Computed values

Task: estimate the r2SCAN with HSE06 band edges result for Mg on the Sc site (Mg_Sc) in ILi2O6Sc [R3] (remark: further charges may be stable).
Answer: unpaired electrons (charge 0) 1 and unpaired electrons (charge -1) 0.00

Task: estimate the r2SCAN+rVV10 with HSE06 band edges result for F on the Se site (F_Se) in In2Li2Se6Si [Cc] (Wyck. 4a, frac. coords. 0.46 0.25 0.3).
Answer: unpaired electrons (charge +1) 0.00, unpaired electrons (charge 0) 1 and unpaired electrons (charge -1) 0.00

Task: estimate the r2SCAN with HSE06 band edges result for Mg on the Al site (Mg_Al) in andalusite (Al2O5Si) (crystallographic site 4e, x/a = 0, y/b = 0, z/c = 0.24) (remark: further charges may be stable).
Answer: unpaired electrons (charge 0) 1 and unpaired electrons (charge -1) 0.00

Q: What does r2SCAN with HSE06 band edges give for Sr on the Ag site (Sr_Ag) in Ag2AsO6V [P-1] (crystallographic site 2i, (x, y, z) = (0.31, 0.6, 0.65)) (remark: further charges may be stable)?
A: The unpaired electrons (charge +1) is 0.00 and the unpaired electrons (charge 0) is 1.